According to HSE06 hybrid DFT, Na2S4SnZn (space group I-42m) has a crystal density of 2.973 g cm⁻³, a mean nearest-neighbour (NN) spacing of 2.470 Å, a unit-cell edge length a of 5.502 Å, a c-axis lattice parameter of 13.22 Å and a mean nearest-neighbour (NN) distance of sodium for a coordination number of 4 of 2.726 Å.

According to DFT (PBEsol), Ti2MnPd2CoAl2 (space group P-4m2) has a crystal density of 7.394 g cm⁻³, a mean nearest-neighbour (NN) spacing of 2.588 Å, a unit-cell edge length a of 4.211 Å, a c-axis lattice parameter of 6.033 Å and an average distance from the Pd site to its 8 nearest neighbors of 2.590 Å.

At the r2SCAN+rVV10 level, amorphous Zr58Al42 oxide (remark: a learned potential made the glass) shows a mass per unit volume of 4.630 g cm⁻³, a modulus of elasticity in tension of 144.308 GPa, an average cation CN of 5.697, an average nearest-neighbor bond length of 2.023 Å and a formation energy E_f of -3.475 eV atom⁻¹.

At the r2SCAN+rVV10 level, a-Al0.61P0.25Si0.14O1.82 (remark: a learned potential made the glass) shows a volumetric mass density of 2.72 g cm⁻³.